DFT results

| Formula | Space group | Theory | Contrast of the reflectance between polarisations at 633 nm [points] |
|---|---|---|---|
| Sc<sub>3</sub>NCl<sub>3</sub> | R-3, rhombohedral | r2SCAN meta-GGA | 6 |